Within r2SCAN, TiIr [Amm2] is found to have a bare conduction-electron plasma energy E_p of 3.87 eV, an unscreened plasma energy (minimum over polarisation directions) of 3.33 eV, a lowest plasmon frequency of 12.85 eV, a solar absorptivity of the opaque material of 43 %, a T_vis of a 10 nm film of 17 % and a width of the hyperbolic region of 0.00 eV.
Within r2SCAN, orthorhombic Fe-Pt-Cu compound Fe2Pt3Cu2 [Cmmm] is found to have a bare conduction-electron plasma energy E_p of 5.28 eV, an unscreened plasma energy (minimum over polarisation directions) of 4.45 eV, a lowest plasmon frequency of 22.55 eV, a plasmonic figure of merit −ε′/ε″ at 633 nm of 0.23, a solar absorptivity of the opaque material of 35 % and a T_vis of a 10 nm film of 19 %.
Within r2SCAN, monoclinic Y2Pt2Si (yttrium platinum silicide) [C2/c] is found to have a bare conduction-electron plasma energy E_p of 2.60 eV, an unscreened plasma energy (minimum over polarisation directions) of 2.06 eV, a lowest plasmon frequency of 14.79 eV, a solar absorptivity of the opaque material of 44 %, a T_vis of a 10 nm film of 32 % and a width of the hyperbolic region of 0.00 eV.
tetragonal Ni5SbTe2 [I4/mmm] was studied in r2SCAN+rVV10, where its bare conduction-electron plasma energy E_p equals 3.81 eV, its unscreened plasma energy (minimum over polarisation directions) equals 1.58 eV, its lowest plasmon frequency equals 17.07 eV, its plasmonic figure of merit −ε′/ε″ at 633 nm equals 0.51, its solar absorptivity of the opaque material equals 42 % and its T_vis of a 10 nm film equals 36 %.
Within r2SCAN, orthorhombic Ce3YN4 (cerium yttrium nitride) [Cmmm] is found to have a bare conduction-electron plasma energy E_p of 2.93 eV, an unscreened plasma energy (minimum over polarisation directions) of 2.87 eV, a lowest plasmon frequency of 12.81 eV, a solar absorptivity of the opaque material of 65 %, a T_vis of a 10 nm film of 46 % and a width of the hyperbolic region of 0.00 eV.
tetragonal Sr-Mg-Zn-Sn compound Sr2MgZn4Sn3 [P-4m2] was studied in r2SCAN, where its bare conduction-electron plasma energy E_p equals 3.73 eV, its unscreened plasma energy (minimum over polarisation directions) equals 1.72 eV, its lowest plasmon frequency equals 12.07 eV, its solar absorptivity of the opaque material equals 45 %, its T_vis of a 10 nm film equals 18 % and its width of the hyperbolic region equals 0.44 eV.
monoclinic IrLa4PTe2 [P2/m] was studied in r2SCAN+rVV10, where its bare conduction-electron plasma energy E_p equals 2.10 eV, its unscreened plasma energy (minimum over polarisation directions) equals 1.61 eV, its lowest plasmon frequency equals 0.99 eV, its width Δ(ħω) of the transparency band above the plasmon equals 0.00 eV, its solar absorptivity of the opaque material equals 66 % and its T_vis of a 10 nm film equals 41 %.
Within r2SCAN, rhombohedral Sc-Pt-Au compound Sc4Pt2Au [R-3m] is found to have a bare conduction-electron plasma energy E_p of 3.13 eV, an unscreened plasma energy (minimum over polarisation directions) of 3.08 eV, a lowest plasmon frequency of 12.03 eV, a plasmonic figure of merit −ε′/ε″ at 633 nm of 0.55, a solar absorptivity of the opaque material of 45 % and a T_vis of a 10 nm film of 47 %.
tetragonal RuIrO4 (ruthenium iridium oxide) [I41md] was studied in r2SCAN, where its bare conduction-electron plasma energy E_p equals 1.98 eV, its unscreened plasma energy (minimum over polarisation directions) equals 1.39 eV, its lowest plasmon frequency equals 8.57 eV, its plasmonic figure of merit −ε′/ε″ at 633 nm equals 0.28, its solar absorptivity of the opaque material equals 59 % and its T_vis of a 10 nm film equals 68 %.
MnCu5Sn2 [P4/mmm] was studied in r2SCAN, where its bare conduction-electron plasma energy E_p equals 6.23 eV, its unscreened plasma energy (minimum over polarisation directions) equals 6.05 eV, its lowest plasmon frequency equals 15.06 eV, its plasmonic figure of merit −ε′/ε″ at 633 nm equals 0.49, its solar absorptivity of the opaque material equals 32 % and its T_vis of a 10 nm film equals 25 %.
Within r2SCAN, tetragonal Mo5Sb4 (molybdenum antimonide) [I4/m] is found to have a bare conduction-electron plasma energy E_p of 2.73 eV, an unscreened plasma energy (minimum over polarisation directions) of 2.22 eV, a lowest plasmon frequency of 20.19 eV, a solar absorptivity of the opaque material of 48 %, a T_vis of a 10 nm film of 22 % and a width of the hyperbolic region of 0.00 eV.
dhcp Gd was studied in r2SCAN, where its bare conduction-electron plasma energy E_p equals 2.54 eV, its unscreened plasma energy (minimum over polarisation directions) equals 0.61 eV, its lowest plasmon frequency equals 11.81 eV, its solar absorptivity of the opaque material equals 47 %, its T_vis of a 10 nm film equals 29 % and its width of the hyperbolic region equals 0.06 eV.